{"formula": "BeZnGeSiAs4", "sg": "I-4", "xc": "LAK", "theoretical energy gap [eV]": 1.25}
{"formula": "PdPtCu4Zn6", "sg": "I4/mmm", "xc": "PET-OMat-S (machine-learned potential)", "cell volume per atom [Å3/atom]": 13.5}
{"formula": "monoclinic C12H14Br2I4N2Pb", "sg": "P21/c", "xc": "r2SCAN+rVV10", "C46 [GPa]": -1.1}
{"formula": "orthorhombic BaOSZn (001) surface", "sg": "Cmcm", "case": "outermost layer a half-occupied layer of BaZnS, subsurface O", "xc": "DFT (r2SCAN)", "displacement of surface barium atoms away from the middle of the slab [Å]": -0.30, "displacement of surface zinc atoms away from the middle of the slab [Å]": -0.32, "displacement of surface sulfur atoms away from the middle of the slab [Å]": 0.30}
{"formula": "AcBeThN3", "sg": "P21/m", "xc": "DFT (r2SCAN)", "Vzz at the Th nucleus [×10²¹ V/m²]": -55.5, "asymmetry parameter η of the Th EFG tensor": 0.81, "Th quadrupolar coupling constant CQ (absolute value) [MHz]": 4171, "Th NQR frequency ν_NQR (highest line) [MHz]": 1138}
{"formula": "CaCdSbI", "sg": "R-3m", "xc": "r2SCAN+rVV10 shifted to the HSE06 gap", "refractive index for 589 nm light polarised normal to the c axis": 3.36, "index of refraction along c at a wavelength of 589 nm": 3.06}
{"formula": "orthorhombic Li14O14Pb3Rb2", "sg": "Immm", "case": "lead-site vacancy, on the 4i (0, 0, 0.23) site", "xc": "r2SCAN with HSE06 band edges", "unpaired electron number in the q = -3 state": 1}
{"formula": "tetragonal CaCuF6Pd", "sg": "P42nm", "xc": "hybrid DFT (HSE06)", "theoretical energy gap [eV]": 3.54}